Simulation summary

Compound & Space group & Functional & Remark & Result \\
\hline
Rb2TcBr2Cl4 & I4/mmm & r2SCAN+rVV10 & - & Vzz(Cl) 14.1 ×10²¹ V/m²; (Vxx − Vyy)/Vzz at the Cl site 0.00; magnitude of CQ(Cl) 27.8 MHz; maximum chlorine nuclear quadrupole resonance (NQR) frequency 13.9 MHz \\
monoclinic Bi1 P2 S3 Y6 & C2/m & r2SCAN & - & average interband contribution to Im(ε) in the 800–2500 nm range 13 \\
cubic Al16 Ru7 Ti6 & Fm-3m & r2SCAN & - & 11 component of the elastic stiffness tensor in Voigt notation 230 GPa; 12 component of the elastic stiffness tensor in Voigt notation 114 GPa; 44 component of the elastic stiffness tensor in Voigt notation 104 GPa \\
amorphous gallium-arsenic-selenium (24 at.% Ga, 34 at.% As and 42 at.% Se) & - & r2SCAN+rVV10 & a learned potential made the glass & harmonic specific heat at 500 K 0.324 kJ/(kg K); harmonic specific heat at 600 K 0.326 kJ/(kg K) \\